DFT results

amorphous Al59Sr29Hf12 oxide was studied in r2SCAN+rVV10 (remark: a learned potential made the glass; this method failed its lab check; its conductivities tend to be low), where its Allen-Feldman thermal conductivity (600 K) equals 0.954 W/(m K).

amorphous Ge43Si17Se40 was studied in r2SCAN+rVV10 (remark: a learned potential made the glass; this method failed its lab check; its conductivities tend to be low), where its Allen-Feldman thermal conductivity (600 K) equals 0.230 W/(m K).

amorphous titanium bismuth tantalum lanthanum oxide (Ti0.33Bi0.31Ta0.24La0.12O1.905) was studied in r2SCAN+rVV10 (remark: a learned potential made the glass; this method failed its lab check; its conductivities tend to be low), where its Allen-Feldman thermal conductivity (600 K) equals 0.828 W/(m K).

Within r2SCAN+rVV10, amorphous germanium bismuth aluminum oxide (Ge0.74Bi0.2Al0.06O1.87) (remark: a learned potential made the glass; this method failed its lab check; its conductivities tend to be low) is found to have a Allen-Feldman thermal conductivity (100 K) of 0.301 W/(m K), a Allen-Feldman thermal conductivity (150 K) of 0.381 W/(m K), a Allen-Feldman thermal conductivity (200 K) of 0.432 W/(m K), a Allen-Feldman thermal conductivity (250 K) of 0.467 W/(m K), a Allen-Feldman thermal conductivity (400 K) of 0.527 W/(m K) and a Allen-Feldman thermal conductivity (500 K) of 0.548 W/(m K).

amorphous Zr70Y21Hf9 oxide was studied in r2SCAN+rVV10 (remark: a learned potential made the glass; this method failed its lab check; its conductivities tend to be low), where its Allen-Feldman thermal conductivity (600 K) equals 1.13 W/(m K).

Within r2SCAN+rVV10, amorphous titanium niobium tellurium oxide (Ti0.71Nb0.09Te0.2O2.045) (remark: a learned potential made the glass; this method failed its lab check; its conductivities tend to be low) is found to have a Allen-Feldman thermal conductivity (100 K) of 0.429 W/(m K), a Allen-Feldman thermal conductivity (150 K) of 0.610 W/(m K), a Allen-Feldman thermal conductivity (200 K) of 0.741 W/(m K), a Allen-Feldman thermal conductivity (250 K) of 0.837 W/(m K), a Allen-Feldman thermal conductivity (400 K) of 0.996 W/(m K) and a Allen-Feldman thermal conductivity (500 K) of 1.05 W/(m K).

Within r2SCAN+rVV10, amorphous hafnium zirconium aluminum lanthanum oxide (Hf0.54Zr0.26Al0.15La0.05O1.9) (remark: a learned potential made the glass; this method failed its lab check; its conductivities tend to be low) is found to have a Allen-Feldman thermal conductivity (600 K) of 1.01 W/(m K).

Within r2SCAN+rVV10, amorphous silicon aluminum titanium oxide (Si0.5Al0.4Ti0.1O1.8) (remark: a learned potential made the glass; this method failed its lab check; its conductivities tend to be low) is found to have a Allen-Feldman thermal conductivity (600 K) of 1.24 W/(m K).

amorphous silicon aluminum phosphorus oxide (Si0.56Al0.3P0.14O1.92) was studied in r2SCAN+rVV10 (remark: a learned potential made the glass; this method failed its lab check; its conductivities tend to be low), where its Allen-Feldman thermal conductivity (600 K) equals 1.09 W/(m K).

Within r2SCAN+rVV10, amorphous SiC1.111N0.667 (2.122 g/cm3) (remark: a learned potential made the glass; this method failed its lab check; its conductivities tend to be low) is found to have a Allen-Feldman thermal conductivity (100 K) of 0.394 W/(m K), a Allen-Feldman thermal conductivity (150 K) of 0.604 W/(m K), a Allen-Feldman thermal conductivity (200 K) of 0.751 W/(m K), a Allen-Feldman thermal conductivity (250 K) of 0.853 W/(m K), a Allen-Feldman thermal conductivity (400 K) of 1.01 W/(m K) and a Allen-Feldman thermal conductivity (500 K) of 1.06 W/(m K).

Within r2SCAN+rVV10, amorphous Sb-Se-Te-S (21 at.% Se, 14 at.% Te and 13 at.% S, balance Sb) (remark: a learned potential made the glass; this method failed its lab check; its conductivities tend to be low) is found to have a Allen-Feldman thermal conductivity (100 K) of 0.148 W/(m K), a Allen-Feldman thermal conductivity (150 K) of 0.155 W/(m K), a Allen-Feldman thermal conductivity (200 K) of 0.158 W/(m K), a Allen-Feldman thermal conductivity (250 K) of 0.160 W/(m K), a Allen-Feldman thermal conductivity (400 K) of 0.161 W/(m K) and a Allen-Feldman thermal conductivity (500 K) of 0.162 W/(m K).

amorphous Se-Sb-Ge (35 at.% Sb and 15 at.% Ge, balance Se) was studied in r2SCAN+rVV10 (remark: a learned potential made the glass; this method failed its lab check; its conductivities tend to be low), where its Allen-Feldman thermal conductivity (100 K) equals 0.147 W/(m K), its Allen-Feldman thermal conductivity (150 K) equals 0.155 W/(m K), its Allen-Feldman thermal conductivity (200 K) equals 0.159 W/(m K), its Allen-Feldman thermal conductivity (250 K) equals 0.160 W/(m K), its Allen-Feldman thermal conductivity (400 K) equals 0.162 W/(m K) and its Allen-Feldman thermal conductivity (500 K) equals 0.163 W/(m K).